First-principles data

cubic Hf3N4 in I-43d, #220; HSE06; unit cell volume (28 atoms): 300.4 Å³
Ag2TaNbO6 in P4/mmm, #123; SevenNet-l3i5 (machine-learned potential); unit cell volume: 129.0 Å³; number of formula units Z: 1; volume per atom: 12.90 Å³
Y3PdZn2 in P4/mmm, #123; PBEsol; unit cell volume: 128.3 Å³; number of formula units Z: 1
Ca4SeS3 in Pm-3m, #221; PBEsol; unit cell volume: 184.5 Å³; number of formula units Z: 1; volume per atom: 23.06 Å³
fcc Li; PBEsol; unit cell volume: 80.88 Å³; number of atoms in the cell: 4; volume per atom: 20.22 Å³
Zr4PtNi in P4/mmm, #123; r2SCAN; unit cell volume: 115.7 Å³; number of formula units Z: 1; volume per atom: 19.28 Å³
NaBC4N4 in Fd-3m, #227; r2SCAN; unit cell volume (80 atoms): 1638 Å³; volume per atom: 20.48 Å³
Hf3FePd2Ga3 in P-6, #174; PBE; unit cell volume (Z = 1): 150.0 Å³; volume per atom: 16.67 Å³